DFT results

r2SCAN run on hexagonal InNiTm (#189) finished: volume = 19.2 Å³/atom
GW (G₀W₀@r2SCAN) run on Sr2Hf2ZrO8 (C2/m), on the lattice of Ba2Hf2ZrO8 finished: calculated band gap = 5.95 eV
r2SCAN+rVV10 run on 1L-PtSSe/1L-MoS2 finished: binding energy = 16.1 meV/Å², spacing = 3.51 Å, interface dipole = -0.0343 eV
r2SCAN run on Y4ScAl5 (P4/mmm) finished: bulk modulus = 68 GPa
r2SCAN+rVV10 run on ZnRe2O8 (P-3m1) finished: electron density of states mass = 11 m_e, effective density of conduction states at 300 K = 8.8e+20 per cm³, distance to the next conduction band = 0.00 eV, hole mass = 3.2 m_e, hole density of states mass = 7.5 m_e, effective density of valence states at 300 K = 5.1e+20 per cm³
HSE06 run on Ti33.33O66.67 glass, sulfur replacing oxygen, site average (remark: this method missed its lab check; a learned potential made the glass) finished: vertical level above valence band (charge -1 to 0) = 3.00 eV, vertical level below conduction band (charge -1 to 0) = 1.24 eV
r2SCAN run on Ca2IrPdP2 (Pmc21) finished: colour CIELAB (L*) = 72, colour CIELAB (a*) = 0.00, colour CIELAB (b*) = 0.00, colour CIELAB (C*) = 0.00
HSE06 with spin–orbit coupling run on B2 GaRh, conduction electrons finished: Seebeck coefficient at 300 K (doping 1e+18 per cm³) = -3 μV/K, Seebeck coefficient at 300 K (doping 1e+19 per cm³) = -3 μV/K, Seebeck coefficient at 300 K (doping 1e+20 per cm³) = -3 μV/K, Seebeck coefficient at 300 K (doping 1e+21 per cm³) = -3 μV/K
HSE06 run on BaPuBr6 (R-3) finished: calculated least direct gap = 2.11 eV
r2SCAN+rVV10 run on ScNi2Al3 (P63/mmc), neutral Al-on-Ni antisite, 48-atom cell, from the pure elements finished: defect formation energy = 1.15 eV
r2SCAN run on MoSi2(110)/Si(111) interface with N substituted for Si, 1.95 × 10¹⁴ atoms per square centimeter (remark: another sort of site lies lower; an idealized interface; this method failed its lab check) finished: electron barrier = 0.37 eV, hole barrier = 0.41 eV
r2SCAN+U run on monoclinic K2CrCO7P (#11) finished: quadrupole coupling size (Cr) = 9.48 MHz, highest NQR line (Cr) = 4.86 MHz, field gradient Vzz (C) = 2.72 ×10²¹ V/m², field gradient's asymmetry (C) = 0.53, field gradient Vzz (P) = -1.19 ×10²¹ V/m², field gradient's asymmetry (P) = 0.79